Computed values

Cs4AuCl5 (Amm2, No. 38) by r2SCAN+rVV10 -> calculated electronic band gap 3.42 eV
ZrPd2Si2 (I4/mmm, No. 139) by LDA -> calculated electronic band gap 0.00 eV
ScAlN2 (P4/mmm), -1.5% uniaxial strain along [110], other dimensions held by LDA -> calculated electronic band gap 0.49 eV
Rb2AgGaF6 (Fm-3m, No. 225) by HSE06 -> calculated electronic band gap 4.58 eV
ordered Mg0.5Cd0.5S (P3m1, No. 156) by HSE06@PBE -> calculated electronic band gap 2.83 eV
rock-salt PbSe (Fm-3m) by GW (G0W0 from PBEsol) -> calculated electronic band gap 0.59 eV [expt.: band gap 0.26 eV (NaCl type, at L)]
Ar2Hg (P-3m1, No. 164) by HSE06 -> calculated electronic band gap 2.09 eV
Sr2HgB2O6 (R-3m, No. 166), -3% biaxial strain in the (0001) plane, other dimensions held by r2SCAN -> calculated electronic band gap 2.02 eV
CsCuTe4 (P2_1/c, No. 14) by HSE06 -> calculated electronic band gap 1.00 eV
TaTc (Pm-3m, No. 221) by r2SCAN -> calculated electronic band gap 0.00 eV
diamond (C), -1.6% biaxial strain in the (001) plane by RPBE -> calculated electronic band gap 3.89 eV [expt.: unstrained C (diamond, Fd-3m): band gap 5.4 eV (298 K)]
KBF4 (Cmcm, No. 63) by r2SCAN0 -> calculated electronic band gap 11.45 eV
2H-SiC, +4.5% biaxial strain in the (10-10) plane, other dimensions held by HSE06@PBE -> calculated electronic band gap 2.99 eV [expt.: unstrained SiC (2H, P63mc): band gap 3.2 eV]
KPt2Te3 (R-3m) by HSE06 -> calculated electronic band gap 0.95 eV
ordered Zr0.5Ti0.5N (P4/mmm, No. 123) by PBE -> calculated electronic band gap 0.00 eV
K2NaFeF6 (Fm-3m) by HSE06 -> calculated electronic band gap 5.36 eV
TlLuZnTe3 (Cmcm, No. 63) by HSE06 -> calculated electronic band gap 1.85 eV
La3Zn (Pm-3m, No. 221) by r2SCANh -> calculated electronic band gap 0.00 eV
Cu (Fm-3m), (111) surface, 16.8 Å film by PBEsol -> calculated electronic band gap 0.00 eV [expt.: bulk Cu (Fm-3m): band gap 0 eV (a metal, no gap)]
In2GaP3 (P3m1, No. 156), on the lattice of In2GaAs3 by PBEsol+D3(BJ) -> calculated electronic band gap 0.00 eV
Rb2KSbCl6 (Fm-3m, No. 225) by HSE06 -> calculated electronic band gap 4.20 eV
Hg3Zn3S5Se (P3m1), -2% biaxial strain in the (0001) plane by optB88-vdW+U -> calculated electronic band gap 0.00 eV
ReGa3 (Cmmm, No. 65) by r2SCAN -> calculated electronic band gap 0.00 eV
zinc-blende ZnSe (F-43m), +1% biaxial strain in the (001) plane by AM05 -> calculated electronic band gap 1.30 eV [expt.: unstrained ZnSe (zincblende, F-43m): band gap 2.67 eV]
SrAlPbH (P-3m1, No. 164) by r2SCANh -> calculated electronic band gap 0.79 eV
layered hexagonal AlN (P63/mmc), (10-10) surface, 11.5 Å film by HSE06@PBE -> calculated electronic band gap 2.86 eV [expt.: AlN (phase not stated): band gap 6.0 eV (gate dielectric)]
marcasite FeS2 (Pnnm), +1.5% uniaxial strain along [001] by HSE06 -> calculated electronic band gap 2.19 eV
Cu2WSe4 (I-42m, No. 121) by r2SCAN -> calculated electronic band gap 1.44 eV
Li15Sb2As3 (Cmcm) by r2SCANh -> calculated electronic band gap 1.32 eV
BN (F-43m), +2.4% uniaxial strain along [001] by GW (G0W0 from PBE) -> calculated electronic band gap 5.77 eV [expt.: unstrained BN (cubic, F-43m): band gap 6.0 eV]
Lu2O3 (Pnma) by r2SCAN+rVV10 -> calculated electronic band gap 3.20 eV [expt.: Lu2O3 (cubic, Ia-3): band gap 5.8 eV]
Ca2LaH7 (P3m1, No. 156) by r2SCANh -> calculated electronic band gap 1.28 eV